DFT results

When rhombohedral elemental antimony [R-3m, rhombohedral] is calculated with PBE, the unit cell volume (hexagonal axes) is 189.2 Å³ and the number of atoms in the cell is 6. When ScMn6Sn7 [Cm] is calculated with r2SCAN, the unit cell volume (28 atoms) is 561.7 Å³. When ordered Cs0.5K0.5NaTe [P-3m1, trigonal] is calculated with PBEsol, the unit cell volume is 218.2 Å³ and the number of atoms in the cell is 6. When SnSb2Te4 [R-3m, rhombohedral] is calculated with r²SCAN+rVV10, the unit cell volume (hexagonal axes) is 682.1 Å³, the number of formula units Z is 3 and the volume per atom is 32.48 Å³. When IrNiCu2Ag3 [Cm, monoclinic] is calculated with PBEsol, the unit cell volume (Z = 2) is 194.2 Å³. We ran PBEsol on W2TaAl3 [Cmmm, orthorhombic] and found that its unit cell volume is 185.6 Å³ and its number of formula units Z is 2. When CCdTS [C2, monoclinic] is calculated with r2SCAN, the unit cell volume (16 atoms) is 339.4 Å³. When IrCo2NiAl4 [R-3m, rhombohedral] is calculated with r2SCAN, the unit cell volume (hexagonal axes) is 292.3 Å³, the number of atoms in the cell is 24 and the volume per atom is 12.18 Å³. We ran GFN1-xTB (tight binding) on GaAlAs2 [P-4m2, tetragonal] and found that its unit cell volume is 182.4 Å³ and its number of formula units Z is 2. When Ba4Cu3Ge20 [Pm-3n, cubic] is calculated with MS2, the unit cell volume is 1190 Å³ and the number of atoms in the cell is 54. When VTa2NbC4 [P4/mmm, tetragonal] is calculated with SevenNet-l3i5 (machine-learned potential), the unit cell volume (Z = 1) is 87.15 Å³. When β-NaFeO2-type zinc germanium dinitride is calculated with HSE06+D3, the unit cell volume is 177.6 Å³ and the number of formula units Z is 4. When CuZn2Ge [P63/mmc, hexagonal] is calculated with OFR2, the unit cell volume (Z = 2) is 119.3 Å³. When Ti3Rh3Ge2Si [P-62m, hexagonal] is calculated with r2SCAN, the unit cell volume is 132.7 Å³ and the number of formula units Z is 1. When HgInTeI [P3m1] is calculated with LDA, the unit cell volume (Z = 1) is 137.4 Å³ and the volume per atom is 34.36 Å³. When Pb2FeO3 [Immm] is calculated with PBE, the unit cell volume (Z = 2) is 190.5 Å³. We ran r2SCAN on BeTiIrGa [F-43m, cubic] and found that its unit cell volume is 213.0 Å³, its number of formula units Z is 4 and its volume per atom is 13.31 Å³. When MnPt3O8 [Pmc21, orthorhombic] is calculated with HSE06, the unit cell volume (24 atoms) is 263.3 Å³ and the volume per atom is 10.97 Å³. We ran HSEsol on chalcopyrite zinc tin diphosphide [I-42d, tetragonal] and found that its unit cell volume (16 atoms) is 354.7 Å³ and its volume per atom is 22.17 Å³. When C11H20P2O3 [P1, triclinic] is calculated with r²SCAN+D3(BJ) (remark: doubtful: the cell isn't fully relaxed), the unit cell volume is 343.9 Å³ and the number of atoms in the cell is 36. We ran r2SCAN on AcGaGe [P6/mmm, hexagonal] and found that its unit cell volume (6 atoms) is 155.2 Å³. When ZrCu2Pb [P63/mmc] is calculated with MACE-MPA-0 (machine-learned potential), the unit cell volume (Z = 2) is 143.0 Å³. When ordered PbS0.2Te0.2Se0.6 [Imm2, orthorhombic] is calculated with r2SCAN, the unit cell volume is 600.0 Å³ and the number of atoms in the cell is 20. When Mn2InGa [P4/mmm, tetragonal] is calculated with r2SCAN (remark: doubtful), the unit cell volume is 65.52 Å³, the number of formula units Z is 1 and the volume per atom is 16.38 Å³.